Formula	Symmetry	Method	γ (r2SCAN, with SOC correction if any) [mJ/(mol K²)]	Anisotropic Eliashberg Tc with the r2SCAN functional (incl. SOC correction, if any) [K]	Electron-phonon coupling constant λ	Isotropic Eliashberg T$_{c}$ (r2SCAN, SOC-corrected where applicable) [K]	r2SCAN pairing gap variation over the Fermi surface, with spin-orbit correction if any [%]	Clean-limit London penetration depth (r2SCAN, with any spin-orbit correction) [nm]
Pd$_{3}$Te$_{2}$	Cmcm	Eliashberg theory (on r²SCAN's linear response, with PBEsol's spin-orbit correction)	11.10	3.3	0.76	3.1	44	58